First-principles data

r2SCAN+rVV10 gives RbGdCuTe₃ (space group Cmcm) an electric field gradient Vzz at Rb of -1.19 ×10²¹ V/m², an asymmetry parameter η of the Rb EFG tensor of 0.58, an unsigned quadrupole coupling constant (QCC) of Rb of 3.84 MHz, a highest NQR transition frequency for Rb of 2.03 MHz, an electric field gradient Vzz at Gd of -3.04 ×10²¹ V/m² and an asymmetry parameter η of the Gd EFG tensor of 0.42. DFT-r2SCAN predicts that CaZrRuO₆ (space group P3̄1c) has an electric field gradient Vzz at Ca of -0.24 ×10²¹ V/m², an asymmetry parameter η of the Ca EFG tensor of 0.00, an unsigned quadrupole coupling constant (QCC) of Ca of 0.232 MHz, a highest NQR transition frequency for Ca of 0.050 MHz, an electric field gradient Vzz at Zr of 5.48 ×10²¹ V/m² and an asymmetry parameter η of the Zr EFG tensor of 0.00. DFT-r2SCAN predicts that HfTi₂InN (space group P4/mmm) has an electric field gradient Vzz at N of 1.10 ×10²¹ V/m², an asymmetry parameter η of the N EFG tensor of 0.06, an unsigned quadrupole coupling constant (QCC) of N of 0.543 MHz and a highest NQR transition frequency for N of 0.415 MHz. DFT-r2SCAN predicts that La4Cd3Tl (space group R-3m) has an electric field gradient Vzz at Tl of -1.35 ×10²¹ V/m² and an asymmetry parameter η of the Tl EFG tensor of 0.00. DFT-r2SCAN predicts that CaMgPd₂ (space group P4/mmm) has an electric field gradient Vzz at Ca of -2.14 ×10²¹ V/m², an asymmetry parameter η of the Ca EFG tensor of 0.00, an unsigned quadrupole coupling constant (QCC) of Ca of 2.12 MHz, a highest NQR transition frequency for Ca of 0.453 MHz, an electric field gradient Vzz at Mg of 0.03 ×10²¹ V/m² and an electric field gradient Vzz at Pd of 2.00 ×10²¹ V/m². r2SCAN+U gives Ba2Cu2FeO6 (space group C2/m) an electric field gradient Vzz at Ba of 4.57 ×10²¹ V/m², an asymmetry parameter η of the Ba EFG tensor of 0.66, an unsigned quadrupole coupling constant (QCC) of Ba of 26.1 MHz, a highest NQR transition frequency for Ba of 14.0 MHz, an electric field gradient Vzz at Cu of 3.92 ×10²¹ V/m² and an asymmetry parameter η of the Cu EFG tensor of 0.97. DFT-r2SCAN gives Cs₆Ti₂O₇ (space group P2₁/c) an electric field gradient Vzz at Ti of 2.60 ×10²¹ V/m², an asymmetry parameter η of the Ti EFG tensor of 0.33, an unsigned quadrupole coupling constant (QCC) of Ti of 15.5 MHz and a highest NQR transition frequency for Ti of 3.29 MHz. DFT-r2SCAN gives Mg₂Pt₅B (space group I4mm) an electric field gradient Vzz at Mg of 1.68 ×10²¹ V/m², an asymmetry parameter η of the Mg EFG tensor of 0.01, an unsigned quadrupole coupling constant (QCC) of Mg of 8.08 MHz, a highest NQR transition frequency for Mg of 2.42 MHz, an electric field gradient Vzz at B of 1.36 ×10²¹ V/m² and an asymmetry parameter η of the B EFG tensor of 0.00. DFT-r2SCAN gives SrNi4C2 (space group Cmmm) an electric field gradient Vzz at Sr of -10.6 ×10²¹ V/m², an asymmetry parameter η of the Sr EFG tensor of 0.01, an unsigned quadrupole coupling constant (QCC) of Sr of 78.0 MHz, a highest NQR transition frequency for Sr of 13.0 MHz, an electric field gradient Vzz at C of 1.96 ×10²¹ V/m² and an asymmetry parameter η of the C EFG tensor of 0.02. DFT-r2SCAN predicts that LaSc₂Cu₂Ga₂ (space group R3̄m) has an electric field gradient Vzz at La of -4.00 ×10²¹ V/m², an asymmetry parameter η of the La EFG tensor of 0.00, an unsigned quadrupole coupling constant (QCC) of La of 19.9 MHz, a highest NQR transition frequency for La of 4.27 MHz, an electric field gradient Vzz at Sc of 2.08 ×10²¹ V/m² and an asymmetry parameter η of the Sc EFG tensor of 0.00. DFT-r2SCAN predicts that ordered Ba₀.₂Ca₀.₈Mg (space group P4/mmm) has an electric field gradient Vzz at Ba of -8.09 ×10²¹ V/m², an asymmetry parameter η of the Ba EFG tensor of 0.00, an unsigned quadrupole coupling constant (QCC) of Ba of 46.2 MHz and a highest NQR transition frequency for Ba of 23.1 MHz. r2SCAN+rVV10 gives Ho₂NBr₃ (space group C2/m) an electric field gradient Vzz at N of 1.93 ×10²¹ V/m², an asymmetry parameter η of the N EFG tensor of 0.26, an unsigned quadrupole coupling constant (QCC) of N of 0.954 MHz and a highest NQR transition frequency for N of 0.779 MHz. r2SCAN+rVV10 gives SiS2 (space group P21/c) an electric field gradient Vzz at Si of 0.73 ×10²¹ V/m² and an asymmetry parameter η of the Si EFG tensor of 0.50. DFT-r2SCAN gives Li₃Rh₂PuS₆ (space group C2/m) an electric field gradient Vzz at Rh of 0.37 ×10²¹ V/m² and an asymmetry parameter η of the Rh EFG tensor of 0.18. r2SCAN+rVV10 predicts that K₂SnAsH (space group P2₁/m) has an electric field gradient Vzz at Sn of -18.3 ×10²¹ V/m², an asymmetry parameter η of the Sn EFG tensor of 0.18, an electric field gradient Vzz at As of -20.6 ×10²¹ V/m², an asymmetry parameter η of the As EFG tensor of 0.36, an unsigned quadrupole coupling constant (QCC) of As of 155 MHz and a highest NQR transition frequency for As of 79.2 MHz. DFT-r2SCAN gives ScMg₂Zr₂ (space group I4/mmm) an electric field gradient Vzz at Sc of 0.50 ×10²¹ V/m², an asymmetry parameter η of the Sc EFG tensor of 0.00, an unsigned quadrupole coupling constant (QCC) of Sc of 2.68 MHz, a highest NQR transition frequency for Sc of 0.573 MHz, an electric field gradient Vzz at Mg of -0.03 ×10²¹ V/m² and an electric field gradient Vzz at Zr of 1.56 ×10²¹ V/m². r2SCAN+U+rVV10 gives Fe2(TeO3)Cl2 (space group P21/m) an electric field gradient Vzz at Te of -44.1 ×10²¹ V/m² and an asymmetry parameter η of the Te EFG tensor of 0.11. DFT-r2SCAN predicts that Ca₃Mg₉Rh₂ (space group Immm) has an electric field gradient Vzz at Rh of -3.98 ×10²¹ V/m² and an asymmetry parameter η of the Rh EFG tensor of 0.93. DFT-r2SCAN gives KAgHfS₃ (space group P2₁/m) an electric field gradient Vzz at Hf of -11.4 ×10²¹ V/m², an asymmetry parameter η of the Hf EFG tensor of 0.80, an unsigned quadrupole coupling constant (QCC) of Hf of 925 MHz and a highest NQR transition frequency for Hf of 185 MHz. DFT-r2SCAN predicts that CaLa₂YIr (space group P4/mmm) has an electric field gradient Vzz at Ca of -0.05 ×10²¹ V/m², an asymmetry parameter η of the Ca EFG tensor of 0.00, an unsigned quadrupole coupling constant (QCC) of Ca of 0.047 MHz and a highest NQR transition frequency for Ca of 0.010 MHz. DFT-r2SCAN predicts that LiBa₃SbO₆ (space group R3̄c) has an electric field gradient Vzz at Li of -0.089 ×10²¹ V/m², an asymmetry parameter η of the Li EFG tensor of 0.00, an unsigned quadrupole coupling constant (QCC) of Li of 0.086 MHz, a highest NQR transition frequency for Li of 0.043 MHz, an electric field gradient Vzz at Ba of 11.3 ×10²¹ V/m² and an asymmetry parameter η of the Ba EFG tensor of 0.79. r2SCAN+rVV10 gives ordered Mg₀.₂Cd₀.₈Se (space group R3m) an electric field gradient Vzz at Mg of 0.051 ×10²¹ V/m², an asymmetry parameter η of the Mg EFG tensor of 0.00, an unsigned quadrupole coupling constant (QCC) of Mg of 0.247 MHz and a highest NQR transition frequency for Mg of 0.074 MHz. r2SCAN+rVV10 gives Sr4AsS2Cl (space group I4/mmm) an electric field gradient Vzz at As of -3.29 ×10²¹ V/m², an asymmetry parameter η of the As EFG tensor of 0.00, an unsigned quadrupole coupling constant (QCC) of As of 24.7 MHz, a highest NQR transition frequency for As of 12.4 MHz, an electric field gradient Vzz at S of 0.38 ×10²¹ V/m² and an asymmetry parameter η of the S EFG tensor of 0.00. r2SCAN+rVV10 predicts that CaYAgTeSe₂ (space group Cmcm) has an electric field gradient Vzz at Ag of 4.36 ×10²¹ V/m², an asymmetry parameter η of the Ag EFG tensor of 0.01, an electric field gradient Vzz at Ca of -1.34 ×10²¹ V/m², an asymmetry parameter η of the Ca EFG tensor of 0.34, an unsigned quadrupole coupling constant (QCC) of Ca of 1.32 MHz and a highest NQR transition frequency for Ca of 0.280 MHz.